First-principles data

With DFT-r2SCAN, we obtain for the (031) surface of La6TiRu2N9 (space group Immm) a surface energy per unit area of 1.34 J/m^2.
With DFT-r2SCAN, we obtain for the (010) facet of monoclinic RbTeO$_3$ (space group C2/c) a surface energy per unit area of 0.35 J/m^2.
With r2SCAN+rVV10, we obtain for the (101) facet of tetragonal Mg$_2$BaSb$_2$ (space group I4/mmm) (terminated by a half-occupied layer of Ba, with Mg beneath) a surface energy per unit area of 0.74 J/m^2.
With DFT-PBEsol, we obtain for the (100) facet of tetragonal La$_3$Si$_2$C$_2$ (space group I4/mmm) (9.5 Å thick) a surface energy per unit area of 1.31 J/m^2.
With DFT-r2SCAN, we obtain for the (10-1) surface of GaAl(PO4)2 (space group C2) a surface energy per unit area of 1.03 J/m^2.
With DFT-r2SCAN, we obtain for the (331) facet of beta-MnS (space group F$\bar{4}$3m) (remark: may be polar) a surface energy per unit area of 0.78 J/m^2.
With r2SCAN+U, we obtain for the (201) facet of orthorhombic VYO$_3$ (space group Pnma) a surface energy per unit area of 1.63 J/m^2.
With DFT-r2SCAN, we obtain for the (0001) surface of MnCo5Ge3 (space group P63/mcm) (remark: perhaps lowered by a distortion) a surface energy per unit area of 1.24 J/m^2.
Calculations on the (201) facet of orthorhombic Pd$_3$S (space group Cmcm) with DFT-PBEsol (remark: perhaps lowered by a distortion) yield a surface energy per unit area of 1.26 J/m^2.
With DFT-r2SCAN, we obtain for the (331) facet of cubic Pd$_2$MgCa (space group Fm$\bar{3}$m) a surface energy per unit area of 0.94 J/m^2.
With DFT (LDA), we obtain for the (001) surface of Sc2SiSe (space group Cmcm) (3.7 Å film) (remark: doubtful: it includes the strain energy of another functional's geometry) a surface energy per unit area of 1.46 J/m^2.
Calculations on the (0001) facet of trigonal Ge$_2$Sb$_2$Se$_5$ (space group P$\bar{3}$m1) with r2SCAN+rVV10 yield a surface energy per unit area of 0.16 J/m^2.